Within r2SCAN+U, Sr3Cr2HfO9 in C2 is found to have a conduction-band effective mass of 20.00 m_0.
A (100) slab of TaPt<sub>3</sub> in Pmmn (outermost layer TaPt<sub>3</sub>, subsurface TaPt<sub>3</sub>) was studied in DFT (r2SCAN), where its γ<sub>surf</sub> equals 2.00 J/m2.